crystal & symmetry & method & energy above the convex hull [meV atom⁻¹] & cohesive energy [eV/atom] & density of states at the Fermi level [per eV per atom] & bare linear specific-heat coefficient γb [mJ/(mol K²)] & mass density [g/cm^3] \\
\hline
cubic Mn₅Co₂₄ & I4̄3m & r²SCAN & 17 & 4.53 & 0.78 & 53.1 & 8.52 \\